r²SCAN+U gives CsPu2F8 in C2/m a volume of the conventional unit cell of 361.9 Å³ and a number of atoms in the cell of 22.

AM05 gives KBeSb in P-6m2 a volume of the conventional unit cell (Z = 1) of 82.65 Å³.

r²SCAN+rVV10 predicts that Pb3CdSe4 in Cmmm has a volume of the conventional unit cell (Z = 2) of 438.4 Å³.

r²SCAN+U gives Rb2MgNp3O12 in C2/m a volume of the conventional unit cell of 623.2 Å³, a number of atoms in the cell of 36 and a volume per atom of 17.31 Å³.